Computed values

## As₂HfNi, (100) surface slab, roughly 10 angstroms thick, using the ordered phase's crystallographic axes, outermost arsenic atoms replaced by bismuth
LDA results
E_vac − E_F: 4.15 eV

## CaCu₄Ni₂ in I4/mmm, (101) surface, 11.3 Å slab
vdW-DF-cx results
E_vac − E_F: 4.48 eV

## BiBrSe, antimony on the selenium site (Sb_Se) in a sheet, 1 out of 12
rev-vdW-DF2 results
remark: doubtful
E_vac − E_F: 6.01 eV

## Al₂Si₄Y₃Zn₂ in P6₃/mmc, (101̄4) surface
r2SCAN results
E_vac − E_F: 3.51 eV

## NSr in C2/m, (001) surface, 6.6 Å slab
BEEF-vdW results
E_vac − E_F: 2.23 eV

## CInNbTa in P6̄m2, (101̄1) surface, C termination above In and Nb
r2SCAN results
E_vac − E_F: 4.38 eV

## Ca4RhAg in C2/c, (110) surface, ending in Ag over Ca
r2SCAN results
E_vac − E_F: 2.94 eV

## SSc₂ in P4/nmm, (110) surface, SSc2 termination above SSc2
r2SCAN results
E_vac − E_F: 3.12 eV

## CRh₃Sc in Pm3̄m, (110) surface, ScRhC termination above 2 Rh
r2SCAN results
E_vac − E_F: 4.07 eV

## thiospinel FeRh₂S₄, (111) surface, Fe termination above 3 S
r2SCAN results
E_vac − E_F: 6.01 eV

## ErMn₂ in P6₃/mmc, (101̄1) surface, Mn termination above Mn and ErMn
r2SCAN results
E_vac − E_F: 3.48 eV

## Hf₂Se₆Ta in R3̄, freestanding sheet, 3-layer stack
v2-sregTM results
E_vac − E_F: 5.03 eV

## AgGaSe₄Zn₂ in Pm, (100) surface, half a layer of Ag termination above Zn
r2SCAN results
E_vac − E_F: 4.17 eV

## Bi₂La₃Te in Immm, (105) surface
r2SCAN results
E_vac − E_F: 3.06 eV

## Ti7Ta8SnC16 in P-1, (132) surface
r2SCAN results
E_vac − E_F: 3.84 eV

## Sc2Si9B36C in Cm, (20-1) surface, ending in half a plane of Sc over Si
r2SCAN results
E_vac − E_F: 4.37 eV

## Pd₂SnTi, (110) surface slab, thickness t ≈ 9 Å
r2SCAN results
E_vac − E_F: 4.42 eV

## Fe₄NbRu in F4̄3m, (111) surface, 3 Fe termination above Nb
r2SCAN results
E_vac − E_F: 4.44 eV

## IrPt₄Se₄ in P2₁/c, (001) surface
r2SCAN results
E_vac − E_F: 5.31 eV

## CoSc₂Zn in P4/mmm, (103) surface
r2SCAN results
E_vac − E_F: 3.60 eV

## AlNi₄Zr₅ in P4/m, (100) surface, half a layer of Zr termination above Ni
r2SCAN results
E_vac − E_F: 3.93 eV

## Pt₂S₄Te₂V in C2/m, freestanding sheet, 2-layer stack
rVV10 results
remark: doubtful: the cells may differ in a second way, such as a distortion that only some of them made, so their differences needn't come from the stated change
E_vac − E_F: 5.05 eV

## AgCuLi₄Sb₂ in Pmma, (100) surface
r2SCAN+rVV10 results
E_vac − E_F: 2.21 eV

## beta-Mn-type Ag₂Pd₃S, (110) surface, 2 Ag (out of Ag₂S) termination above 2 Ag
r2SCAN results
E_vac − E_F: 4.37 eV